crystal  symmetry  theory  result
intermetallic YAgBi2  P4/nmm, tetragonal  r2SCAN+rVV10  unit cell volume (8 atoms) 207.6 Å³
SrHgPb  P63/mmc  r²SCAN  unit cell volume (6 atoms) 192.5 Å³
MgNi2O5  Cmcm, orthorhombic  r2SCAN+U  cell volume 421.4 Å³; number of atoms in the cell 32
Mo  Fddd, orthorhombic  r²SCAN  conventional cell volume 127.8 Å³; number of atoms in the cell 8
intermetallic W11Cr5  Pm, monoclinic  r²SCAN  unit-cell volume (16 atoms) 237.4 Å³; volume per atom 14.84 Å³
bismuth iridium sulfide BiIr3S6  P-31c, trigonal  r²SCAN  conventional cell volume (20 atoms) 428.6 Å³
AsBiHf4Sb2Ti4  Amm2, orthorhombic  HSE03  unit-cell volume (24 atoms) 472.1 Å³
CuIn2AsTe2  F222  optB88-vdW  volume of the conventional unit cell 743.2 Å³; number of formula units Z 4
silver nickel palladium fluoride Ag2NiPdF6  R-3, rhombohedral  r²SCAN  volume of the unit cell (hexagonal axes, Z = 3) 389.1 Å³
rubidium barium thorium oxide Rb2BaThO4  P2/m, monoclinic  r²SCAN  unit cell volume 166.3 Å³; number of atoms in the cell 8
intermetallic Pt4Cu  I4/m, tetragonal  optB86b-vdW  volume of the unit cell 147.3 Å³; number of formula units Z 2
aluminum sulfide Al2S3  R-3c, rhombohedral  r²SCAN  conventional cell volume (hexagonal axes, Z = 6) 517.2 Å³
ZrSeS2  P21/m  r2SCAN+rVV10  unit cell volume (8 atoms) 178.2 Å³
lithium nickel boride Li2Ni2B  Pbam, orthorhombic  r²SCAN  conventional cell volume (10 atoms) 109.2 Å³; volume per atom 10.92 Å³
K6Cu2O5  C2/m  r²SCAN  conventional cell volume (26 atoms) 500.5 Å³; volume per atom 19.25 Å³
CoAl2  I4/mmm  optPBE-vdW  volume of the conventional unit cell (Z = 2) 77.78 Å³; volume per atom 12.96 Å³
intermetallic CoAu4Cu5  P3m1, trigonal  SOGGA  unit-cell volume (Z = 1) 137.7 Å³
GeIn8O28Si7  Cm, monoclinic  B3LYP  conventional cell volume 1089 Å³; number of formula units Z 2; volume per atom 12.38 Å³
L12 Fe3Pt  Pm-3m  GGA-PBE  unit cell volume (4 atoms) 52.18 Å³; volume per atom 13.04 Å³
mercury tungsten oxide Hg2WO4  C2/c, monoclinic  r²SCAN  unit-cell volume 586.9 Å³; number of formula units Z 4
cadmium yttrium lead oxide CdY2PbO6  R3, rhombohedral  r²SCAN  unit cell volume (hexagonal axes) 430.7 Å³; number of atoms in the cell 30; volume per atom 14.36 Å³
BrCd3I2P  Pm, monoclinic  CHGNet 0.3.0 (machine-learned potential)  cell volume V 262.3 Å³; number of formula units Z 1; volume per atom 37.47 Å³
1T-NbTe2  P-3m1, trigonal  rev-vdW-DF2  cell volume V 82.16 Å³; number of atoms in the cell 3
lutetium bromide LuBr3  R-3, rhombohedral  r2SCAN+rVV10  unit cell volume (hexagonal axes) 778.8 Å³; number of formula units Z 6
ordered SnS0.375Se0.5Te0.125  P4/mmm, tetragonal  GGA-PBEsol  unit cell volume (16 atoms) 415.0 Å³
intermetallic ZrTaAl2  Pnma, orthorhombic  r²SCAN  cell volume V (Z = 4) 292.5 Å³
cubic Laves phase Ni2Sc  -  PBE+D3  unit cell volume (24 atoms) 317.8 Å³
intermetallic SrSn4  Cmcm, orthorhombic  r²SCAN  volume of the conventional unit cell 579.8 Å³; number of atoms in the cell 20
bismuth titanium indium oxide Bi2TiInO6  Amm2, orthorhombic  GGA-PBEsol  unit cell volume 285.8 Å³; number of atoms in the cell 20; volume per atom 14.29 Å³
TiNi3  Pmmn  r2SCAN-L  unit cell volume (Z = 2) 93.17 Å³
Mn5Ni6Al  Immm  r²SCAN  unit cell volume (24 atoms) 295.6 Å³
CSiSnTa  P3m1, trigonal  rev-vdW-DF2  conventional cell volume 198.9 Å³; number of atoms in the cell 12; volume per atom 16.58 Å³